DFT results

[HSE06 + SOC] calcium silver palladium fluoride CaAg2PdF6 in C2/m, no. 12, electrons in the conduction band (remark: The electrons are so heavy that they may hop rather than move in bands, which the calculation assumes): highest power factor over relaxation time (300 K) = 11 ×10¹⁰ W/(m K² s), highest power factor over relaxation time (600 K) = 9.7 ×10¹⁰ W/(m K² s), highest power factor over relaxation time (900 K) = 7.8 ×10¹⁰ W/(m K² s)
[HSE06] HfTiCo2B6 in Amm2, 1 + 1 superlattice: calculated band gap = 0.00 eV
[r²SCAN] titanium indium boride Ti2InB2 in Cmmm, no. 65: states at the Fermi level = 0.39 per eV per atom
[r²SCAN+U] LiNiAsO4 in Pnma, no. 62: shear modulus = 60.7 GPa, Young's modulus = 152 GPa, Poisson ratio = 0.25, density = 4.59 g/cm³, hydrostatic bulk modulus = 101 GPa, universal anisotropy index = 0.12